With EAM (force field), we obtain for Ni4FePt3 (I4/mmm) a unit cell volume of 191.7 Å³, a number of formula units Z of 2 and a volume per atom of 11.98 Å³.
With r2SCAN meta-GGA, we obtain for M'-type yttrium tantalate a unit cell volume (Z = 2) of 147.7 Å³.
Calculations on BaAu5 (P6/mmm) with PET-OMAD-S (machine-learned potential) yield a unit cell volume of 128.3 Å³ and a number of formula units Z of 1.
Calculations on CsCuS6 (P-1) with HSEsol yield a unit cell volume of 810.2 Å³ and a number of atoms in the cell of 32.